Computed values

crystal	symmetry	theory	result
CuRuO(AsO4)	P-1	DFT (r2SCAN)	45 component of the elastic stiffness tensor in Voigt notation 3.0 GPa; 46 component of the elastic stiffness tensor in Voigt notation 4.4 GPa; 56 component of the elastic stiffness tensor in Voigt notation 8.1 GPa
Ba2ZnSe3	Pnma, orthorhombic	r2SCAN+rVV10	11 component of the elastic stiffness tensor in Voigt notation 60.6 GPa; 12 component of the elastic stiffness tensor in Voigt notation 31.6 GPa; 13 component of the elastic stiffness tensor in Voigt notation 29.0 GPa; 22 component of the elastic stiffness tensor in Voigt notation 75.8 GPa; 23 component of the elastic stiffness tensor in Voigt notation 23.5 GPa; 33 component of the elastic stiffness tensor in Voigt notation 77.3 GPa
BaAg2VS4	I222, orthorhombic	DFT (r2SCAN)	44 component of the elastic stiffness tensor in Voigt notation 12.5 GPa; 55 component of the elastic stiffness tensor in Voigt notation 12.9 GPa; 66 component of the elastic stiffness tensor in Voigt notation 20.3 GPa
MgScInTe3	Cmcm, orthorhombic	r2SCAN+rVV10	11 component of the elastic stiffness tensor in Voigt notation 61.7 GPa; 12 component of the elastic stiffness tensor in Voigt notation 20.7 GPa; 13 component of the elastic stiffness tensor in Voigt notation 18.7 GPa; 22 component of the elastic stiffness tensor in Voigt notation 38.7 GPa; 23 component of the elastic stiffness tensor in Voigt notation 12.2 GPa; 33 component of the elastic stiffness tensor in Voigt notation 64.3 GPa
Y5SnTe5	C2/m, monoclinic	r2SCAN+rVV10	11 component of the elastic stiffness tensor in Voigt notation 99.5 GPa; 12 component of the elastic stiffness tensor in Voigt notation 14.2 GPa; 13 component of the elastic stiffness tensor in Voigt notation 31.5 GPa; 22 component of the elastic stiffness tensor in Voigt notation 143 GPa; 23 component of the elastic stiffness tensor in Voigt notation 15.0 GPa; 33 component of the elastic stiffness tensor in Voigt notation 104 GPa
Ag7Nb(SO4)6	R-3, rhombohedral	DFT (r2SCAN)	15 component of the elastic stiffness tensor in Voigt notation 3.8 GPa
Ba2V3HP6O22	P-1	r2SCAN+U	24 component of the elastic stiffness tensor in Voigt notation 9.2 GPa; 25 component of the elastic stiffness tensor in Voigt notation -20.4 GPa; 26 component of the elastic stiffness tensor in Voigt notation 0.8 GPa; 34 component of the elastic stiffness tensor in Voigt notation -6.0 GPa; 35 component of the elastic stiffness tensor in Voigt notation -9.1 GPa; 36 component of the elastic stiffness tensor in Voigt notation -9.1 GPa
Y2Zr2O5S2	I4/mmm, tetragonal	DFT (r2SCAN)	11 component of the elastic stiffness tensor in Voigt notation 238 GPa; 12 component of the elastic stiffness tensor in Voigt notation 65.9 GPa; 13 component of the elastic stiffness tensor in Voigt notation 104 GPa; 33 component of the elastic stiffness tensor in Voigt notation 220 GPa; 44 component of the elastic stiffness tensor in Voigt notation 33.4 GPa; 66 component of the elastic stiffness tensor in Voigt notation 81.5 GPa